Simulation summary

Task: estimate the LDA result for MgIn2Ga (I-4m2).
Answer: unit cell volume (8 atoms) 173.8 Å³

Q: What does r2SCAN+rVV10 give for C22H24Er2O16 (P-1)?
A: The unit cell volume is 606.1 Å³ and the number of formula units Z is 1.

Q: What does r2SCAN give for NiGa2P3 (Cm)?
A: The unit cell volume (Z = 4) is 447.0 Å³ and the volume per atom is 18.63 Å³.

Q: What does r2SCAN give for SnGeS3 (P2_1/c)?
A: The unit cell volume is 532.6 Å³ and the number of atoms in the cell is 20.

Task: estimate the PBEsol result for Au2In3Sn (R3m).
Answer: unit cell volume (hexagonal axes) 425.3 Å³ and number of formula units Z 3

Task: estimate the PBEsol result for VTaC2 (C2/m).
Answer: unit cell volume 238.2 Å³ and number of atoms in the cell 24

Task: estimate the r2SCAN result for CaNiSn (P4/nmm).
Answer: unit cell volume 134.4 Å³, number of formula units Z 2 and volume per atom 22.40 Å³

Task: estimate the MACE-MPA-0 (machine-learned potential) result for Ba2ZrPdO6 (Fm-3m).
Answer: unit cell volume 574.4 Å³ and number of atoms in the cell 40

Q: What does PBE give for NiO (P4_2/mmc)?
A: The unit cell volume (Z = 2) is 40.28 Å³.

Q: What does r2SCAN give for K2MoO4 (C2/m)?
A: The unit cell volume is 506.2 Å³, the number of formula units Z is 4 and the volume per atom is 18.08 Å³.

Q: What does r2SCAN give for Ir2Sn (Pnma)?
A: The unit cell volume is 192.5 Å³, the number of atoms in the cell is 12 and the volume per atom is 16.04 Å³.

Task: estimate the r2SCAN result for WPt5 (P-62m).
Answer: unit cell volume (6 atoms) 91.55 Å³

Q: What does MACE-MPA-0 (machine-learned potential) give for Mo7Rh6 (R-3m)?
A: The unit cell volume (hexagonal axes, Z = 3) is 586.5 Å³.

Task: estimate the PBEsol result for NaLuO2 (I4_1/amd).
Answer: unit cell volume (16 atoms) 203.0 Å³

Task: estimate the r2SCAN result for LaP3O9 (Cc).
Answer: unit cell volume (52 atoms) 840.8 Å³ and volume per atom 16.17 Å³

Q: What does r2SCAN give for Zr3NiIr2Bi3 (Imm2)?
A: The unit cell volume (Z = 2) is 392.0 Å³.

Q: What does rev-vdW-DF2 give for PbGe5C2 (P3m1)?
A: The unit cell volume (Z = 1) is 143.8 Å³.

Q: What does HSE06 give for HfCo3B2 (P6/mmm)?
A: The unit cell volume is 59.55 Å³ and the number of atoms in the cell is 6.

Q: What does HISS give for CuAuZnGeS4 (I-4)?
A: The unit cell volume is 317.4 Å³ and the number of atoms in the cell is 16.

Q: What does PBE give for Nb2O5 (P2/m)?
A: The unit cell volume (7 atoms) is 98.79 Å³ and the volume per atom is 14.11 Å³.

Q: What does PBEsol give for Ba3SrZn2As2Sb2 (Pm)?
A: The unit cell volume is 327.1 Å³ and the number of formula units Z is 1.

Q: What does PBEsol give for NbMoPd (P4/nmm)?
A: The unit cell volume is 95.05 Å³ and the number of formula units Z is 2.

Task: estimate the r2SCAN+rVV10 result for Pb12Bi2Se15 (Cmcm).
Answer: unit cell volume (116 atoms) 3356 Å³

Task: estimate the PBE result for Ba2TiPbO6 (Amm2).
Answer: unit cell volume 302.7 Å³ and number of atoms in the cell 20